First-principles data

Si2N2O [Cmc21]
functional: HSE06+BSE
binding energy of the first direct exciton: 0.516 eV
n_BSE(589 nm): 1.860
experiment: refractive index = 1.855 (sinoite, at 589 nm, middle principal value)

lanthanum phosphate [I4_1/a]
functional: HSE06+BSE
remark: doubtful
binding energy of the first direct exciton: 1.042 eV
E_opt (first bright exciton): 5.902 eV
n_BSE(589 nm): 1.861
experiment: LaPO4 (monazite, P21/c): refractive index = 1.787 (at 589 nm, middle principal value)

silicon tetrafluoride [C2/c]
functional: HSE06+BSE
binding energy of the first direct exciton: 3.306 eV
E_opt (first bright exciton): 8.076 eV
n_BSE(589 nm): 1.357

hafnium germanate [Cm]
functional: G0W0+BSE
binding energy of the first direct exciton: 0.654 eV
E_opt (first bright exciton): 4.513 eV
n_BSE(589 nm): 1.949